Calculated properties

Calculations on cubic Na<sub>3</sub>VS<sub>4</sub> (I-43m, #217) with r²SCAN yield a conventional cell volume (16 atoms) of 347.2 Å³. With PBEsol, we obtain for K4OBrI (I4mm) a conventional cell volume (Z = 2) of 454.4 Å³. Calculations on tetragonal La<sub>4</sub>PdAg<sub>3</sub> (P4/mmm, #123) with PBEsol yield a conventional cell volume of 205.8 Å³, a number of atoms in the cell of 8 and a volume per atom of 25.72 Å³. Calculations on monoclinic RbTaSCl<sub>4</sub> (C2, #5) with PET-OMAD-S (machine-learned potential) yield a conventional cell volume of 380.3 Å³, a number of formula units Z of 2 and a volume per atom of 27.17 Å³. With PBEsol, we obtain for orthorhombic In<sub>4</sub>AlP<sub>3</sub>Sb<sub>2</sub> (Imm2, #44) a conventional cell volume of 554.1 Å³ and a number of atoms in the cell of 20. With PBE, we obtain for trigonal Be<sub>2</sub>Mo<sub>3</sub>N<sub>4</sub> (P-3m1, #164) a conventional cell volume (Z = 1) of 80.10 Å³. With PBEsol, we obtain for monoclinic ordered GeSe<sub>0.25</sub>Te<sub>0.75</sub> (Cm, #8) a conventional cell volume (16 atoms) of 399.4 Å³. With PBE, we obtain for rhombohedral ordered Hf<sub>0.5</sub>Zr<sub>0.5</sub>C (R-3m, #166) a conventional cell volume (hexagonal axes) of 153.6 Å³ and a number of atoms in the cell of 12.